DFT results

PBEsol+DMFT gives WCo₃Ni₄ intermetallic (space group I4/mmm) a largest long-lived d-shell local moment in the paramagnetic state of 1.050 Bohr magnetons, a largest instantaneous d-shell moment m_inst of 1.680 Bohr magnetons and a quasiparticle mass enhancement factor m*/m_b of 2.471.